Computed values

orthorhombic PbCdSiS₄ (P2₁2₁2₁, #19) / Boltzmann equation in r2SCAN+rVV10 / relative coherence contribution to the lattice thermal conductivity at room temperature (dispersion-corrected r2SCAN) 40 % / anisotropy factor κ_lat(max)/κ_lat(min) at room temperature from the BTE with the r2SCAN meta-GGA 1.17 / κ_lat along the lowest-conductivity axis (T = 300 K, BTE, r²SCAN) 0.47 W/mK / average frequency-normalised phonon broadening at room temperature from r2SCAN including dispersion interactions 5.4 % / direction-averaged lattice contribution to the thermal conductivity at room temperature from Boltzmann transport theory at the r2SCAN level 0.51 W/mK